{"compound": "zinc-blende SiGe", "method": "GFN1-xTB (tight binding)", "volume of the unit cell [Å³]": 185.2, "number of atoms in the cell": 8}